Q: What does DFT (r2SCAN) give for SrZnPd2Ga [I-4m2] (remark: doubtful)?
A: The Drude ħω_p (c-axis component) is 4.173 eV and the ρ$_0$ × λ (∥ c) is 20.49 10⁻¹⁶ Ω m².